First-principles data

With HSE06, we obtain for Ag2Hg2Sc2TeS5 (P1) (remark: without LO-TO splitting) a highest Γ-point phonon frequency of 359 cm-1.

With PBEsol, we obtain for antiperovskite Ti3InN ((001) biaxial strain, ε = +1%) (remark: without LO-TO splitting) a highest Γ-point phonon frequency of 625 cm-1.